Computed values

formula, symmetry, method, total magnetic moment per atom [μB per atom]
CeCsI4, C2/c, r2SCAN+U, 0.17
Cs2KPu3O12, R-3m, r2SCAN+U, 0.06